Computed values

| crystal | symmetry | system | theory | remark | result | experiment |
|---|---|---|---|---|---|---|
| Ga2AlN3 | P3m1 | +3% uniaxial strain along [0001] | PET-MAD-S 1.6+D3(BJ) (machine-learned potential) | - | E(ε) − E(0) 11.94 meV/atom; uniaxial stress (+ tensile, − compressive) 11.64 GPa | - |
| chalcopyrite CuGaSe2 | - | shear strain of +2.4% between the [110] and [001] directions | r²SCAN0 | - | calculated E_gap 2.2 eV | unstrained CuGaSe2 (I-42d): band gap = 1.68 eV (bulk) |
| Ca2PbHgCl8 | P2/m | - | r²SCAN+rVV10 | - | electric field gradient V_zz at Ca -0.90 ×10²¹ V/m²; Ca-site field-gradient asymmetry parameter 0.66; magnitude of C_Q(Ca) 0.891 MHz; Ca NQR frequency ν_NQR (highest line) 0.182 MHz; electric field gradient V_zz at Pb 6.26 ×10²¹ V/m²; Pb-site field-gradient asymmetry parameter 0.98 | - |
| Ag2MgSiSe3S | Cm | - | DFT (r2SCAN) | signs depend on the cell's orientation | linear electrooptic coefficient r51 (ionic term) 1.26 pm/V; linear electrooptic coefficient r42 (ionic term) -0.93 pm/V; linear electrooptic coefficient r13 (ionic term) 0.47 pm/V; linear electrooptic coefficient r23 (ionic term) -0.19 pm/V; linear electrooptic coefficient r11 (ionic term) 0.00 pm/V; linear electrooptic coefficient r62 (ionic term) 0.16 pm/V | - |